NbMoS4 [R3m] by r2SCAN, for the best-conducting or the mean polarisation -> ħω at interband Im ε = 1 (best-conducting or mean polarization) 0.80 eV, lowest plasmon resonance energy (max-conductivity or avg. polarization) 0.68 eV